Calculated properties

1. hexagonal Ca3IrGa3Ge2 (P-62m, hexagonal): r2SCAN quadrupole coupling size (Ga) 30.7 MHz, highest NQR line (Ga) 15.7 MHz, field gradient Vzz (Ge) -16.9 ×10²¹ V/m², field gradient's asymmetry (Ge) 0.00, quadrupole coupling size (Ge) 80.2 MHz, highest NQR line (Ge) 13.4 MHz
2. K2HgZn2Se4 (C2/m): r²SCAN+rVV10 quadrupole coupling size (Zn) 8.43 MHz, highest NQR line (Zn) 2.28 MHz
3. monoclinic CsBiGeO4 (P2_1/m, monoclinic): r2SCAN quadrupole coupling size (Bi) 420 MHz, highest NQR line (Bi) 70.0 MHz, field gradient Vzz (Ge) -7.13 ×10²¹ V/m², field gradient's asymmetry (Ge) 0.09, quadrupole coupling size (Ge) 33.8 MHz, highest NQR line (Ge) 5.63 MHz
4. tetragonal Ca2Rh5InSi2 (P4/mbm, tetragonal): r2SCAN quadrupole coupling size (In) 155 MHz, highest NQR line (In) 25.8 MHz, field gradient Vzz (Si) -1.43 ×10²¹ V/m², field gradient's asymmetry (Si) 0.89
5. monoclinic CsKNaH3 (P2_1/m, monoclinic): r2SCAN quadrupole coupling size (K) 1.46 MHz, highest NQR line (K) 0.832 MHz, field gradient Vzz (Na) 0.28 ×10²¹ V/m², field gradient's asymmetry (Na) 0.44, quadrupole coupling size (Na) 0.701 MHz, highest NQR line (Na) 0.362 MHz
6. orthorhombic CuSbS (Pmn2_1, orthorhombic): r2SCAN quadrupole coupling size (Sb) 254 MHz, highest NQR line (Sb) 74.0 MHz, field gradient Vzz (S) 8.01 ×10²¹ V/m², field gradient's asymmetry (S) 0.37, quadrupole coupling size (S) 13.4 MHz, highest NQR line (S) 6.88 MHz
7. MgZrCu2 (P63/mmc): r2SCAN quadrupole coupling size (Zr) 17.5 MHz, highest NQR line (Zr) 5.26 MHz, field gradient Vzz (Cu) 0.83 ×10²¹ V/m², field gradient's asymmetry (Cu) 0.00, quadrupole coupling size (Cu) 4.42 MHz, highest NQR line (Cu) 2.21 MHz
8. hexagonal SrLaZn4 (P6/mmm, hexagonal): r2SCAN quadrupole coupling size (La) 26.5 MHz, highest NQR line (La) 5.68 MHz, field gradient Vzz (Zn) 8.10 ×10²¹ V/m², field gradient's asymmetry (Zn) 0.00, quadrupole coupling size (Zn) 23.9 MHz, highest NQR line (Zn) 7.17 MHz
9. orthorhombic La2MnNiSi4 (Amm2, orthorhombic): r2SCAN quadrupole coupling size (Ni) 0.737 MHz, highest NQR line (Ni) 0.417 MHz
10. CaIn4Ga2 (Cmmm): r2SCAN quadrupole coupling size (Ga) 8.91 MHz, highest NQR line (Ga) 4.46 MHz
11. Ba2Mn(HPO4)2(H2PO4)2 (P21/c): r²SCAN+U quadrupole coupling size (Mn) 20.4 MHz, highest NQR line (Mn) 6.06 MHz
12. orthorhombic Zr3RuN (Cmcm, orthorhombic): r2SCAN quadrupole coupling size (N) 0.266 MHz, highest NQR line (N) 0.250 MHz